ScAl5N6 (P-4m2, no. 115), +1.6% isotropic strain within the (110) plane by DD-RSH-CAM => theoretical direct gap E_g,dir 4.641 eV